Computed values

Within r2SCAN, Co2NiRh5 [I4/mmm] is found to have a total magnetic moment per atom of 1.06 μB/atom.
Within v2-sregTM, AlB2-type B₂Pu (+1% uniaxial strain along [0001]) (remark: not the ground state) is found to have a total magnetic moment per atom of 1.26 μB/atom.
Within r2SCAN+rVV10, hexagonal Cu₃SbSn₂ [#194] is found to have a total magnetic moment per atom of 0.00 μB/atom.
orthorhombic BiInTi [#70] was studied in r2SCAN, where its total magnetic moment per atom equals 0.00 μB/atom.
Within r2SCAN, orthorhombic BaGaGeSi₄ [#62] is found to have a total magnetic moment per atom of 0.00 μB/atom.
Within r2SCAN, Ni3FeS4 [P-43m] is found to have a total magnetic moment per atom of 0.02 μB/atom.
RbMn2Ti2O7 [Imm2] was studied in r2SCAN+U, where its total magnetic moment per atom equals 0.00 μB/atom.
trigonal SiSn₆Ti₁₀ [#162] was studied in r2SCAN, where its total magnetic moment per atom equals 0.00 μB/atom.
hexagonal Mn₂Nb [#194] was studied in r2SCAN, where its total magnetic moment per atom equals 0.00 μB/atom.
Within r2SCAN+rVV10, La6O6(O2)5 [C2/m] (remark: the magnetic order is undecided) is found to have a total magnetic moment per atom of 0.05 μB/atom.
tetragonal GeHfV [#129] was studied in r2SCAN, where its total magnetic moment per atom equals 0.00 μB/atom.
cubic AgAsBa₂ [#225] was studied in r2SCAN+rVV10, where its total magnetic moment per atom equals 0.00 μB/atom.
Within PBEsol, cubic Au₃V [#221] is found to have a total magnetic moment per atom of 0.85 μB/atom.
Within rev-vdW-DF2, orthorhombic AsGaS₃ [#36] is found to have a total magnetic moment per atom of 0.00 μB/atom.
InFeGaF6 [C2] (spins up-up-down-down) was studied in WC, where its total magnetic moment per atom equals 0.00 μB/atom.
monoclinic C₈H₁₂CuN₆O₈ [#14] was studied in r2SCAN+rVV10, where its total magnetic moment per atom equals 0.00 μB/atom.